First-principles data

In2Ga2AsSbP2 (Pm)
functional: DFT (PBEsol)
atomic volume: 25.3 Å³/atom

BaAu2P4 (Fddd)
functional: DFT (r2SCAN)
rms vibrational amplitude of Ba in the a direction at 298 K: 0.134 angstrom
rms vibrational amplitude of Ba in the b direction at 298 K: 0.158 angstrom
r.m.s. amplitude of thermal vibration of Ba along the c-axis at T = 298 K: 0.133 angstrom
rms vibrational amplitude of Au in the a direction at 298 K: 0.113 angstrom
rms vibrational amplitude of Au in the b direction at 298 K: 0.108 angstrom
r.m.s. amplitude of thermal vibration of Au along the c-axis at T = 298 K: 0.125 angstrom

RuO$_{2}$(110)/ML HfS$_{2}$ junction
functional: r2SCAN+rVV10
unrelaxed work of separation W$_{sep}$: 0.329 J m⁻²
interlayer spacing at the contact: 2.43 angstrom
work function Φ of the contact: 5.50 eV
vacuum level shift on adding the 2D layer: 0.0236 eV

Hf1 Pt1 Zn2 (F-43m)
functional: MACE-MPA-0 (machine-learned potential)
lowest Γ-point phonon frequency excluding acoustic modes (imaginary reported as negative): 98.45 cm^-1